Computed values

| Formula | Space group | Functional | Result |
|---|---|---|---|
| Ba2AsCl | P4/mmm | MS0 | volume of the conventional unit cell 144.8 Å³; number of formula units Z 1; volume per atom 36.19 Å³ |
| BaMg3SnBiF | P4/nmm | r2SCAN | unit-cell volume (14 atoms) 369.9 Å³ |
| HfPtSi2 | Pmn21 | PET-OMAD-S (machine-learned potential) | unit cell volume 121.7 Å³; number of formula units Z 2 |
| Ca2Pt3Si | R-3m | r2SCAN | unit cell volume (hexagonal axes) 322.4 Å³; number of formula units Z 3 |
| SnMoS4 | P2/m | r²SCAN+rVV10 | cell volume (Z = 1) 125.3 Å³; volume per atom 20.88 Å³ |
| α-Ti | P63/mmc | MEAM (force field) | volume of the conventional unit cell (2 atoms) 35.22 Å³; volume per atom 17.61 Å³ |
| BaLaSn | I4/mmm | r²SCAN+rVV10 | unit cell volume (Z = 4) 475.2 Å³ |
| ScHf4AlN2 | P-6m2 | SevenNet-l3i5 (machine-learned potential) | unit cell volume 132.3 Å³; number of atoms in the cell 8; volume per atom 16.53 Å³ |